With DFT-PBE, we obtain for L12 Ni3Si (remark: doubtful) a density of states within about 0.2 eV of the Fermi level of 0.485 states/eV per atom.
Calculations on SrYCo2O6 (Imm2) with DFT-r2SCAN yield a formation energy of -2.2 eV/atom.
With r2SCAN+U, we obtain for Co2TeO6 (P-31m) a formation energy of -1.1 eV/atom.
With DFT-PBE, we obtain for Li2V5F12 (P312) a largest atomic moment of 2.26 μB, a magnetisation of 0.46 T and a lead of parallel spins over the best other order of -66 meV per magnetic atom.
With r2SCAN+rVV10, we obtain for Na4PbSb2 (R-3m) a density of 4.53 g/cm³, an energy above competing phases of 4 meV/atom and a cohesive energy of 2.33 eV/atom.
Calculations on La2Eu2C2Cl5 (Immm) with r2SCAN+rVV10 (remark: the magnetic order is undecided) yield a net magnetic moment of 1.2 μB/atom.
Calculations on Ti2Pt2GeSi (P-4m2) (applied [001]–[110] shear of +2.25%) with DFT-PBEsol yield a lowest optical phonon at the zone centre (negative if imaginary) of 112.7 cm⁻¹, a mean lattice thermal conductivity at 300 K of 24.85 W/(m K), a lattice thermal conductivity across the c axis at 300 K of 25.28 W/(m K), a lattice thermal conductivity along the c axis at 300 K of 23.98 W/(m K) and a mean lattice thermal conductivity at 300 K with a single isotope of each element of 25.59 W/(m K).
With DFT-HSE06, we obtain for PdI2Br (C2/c) a calculated least direct gap of 0.55 eV.